DFT results

[r2SCAN+U+rVV10] NaLiCoBr4 in I-4: field gradient Vzz (Na) = 0.72 ×10²¹ V/m², field gradient's asymmetry (Na) = 0.00, quadrupole coupling size (Na) = 1.81 MHz, highest NQR line (Na) = 0.903 MHz, field gradient Vzz (Li) = 0.056 ×10²¹ V/m², field gradient's asymmetry (Li) = 0.00
[r2SCAN] Y7SbS5 in Cmcm: field gradient Vzz (Sb) = -14.1 ×10²¹ V/m², field gradient's asymmetry (Sb) = 0.66, quadrupole coupling size (Sb) = 185 MHz, highest NQR line (Sb) = 51.9 MHz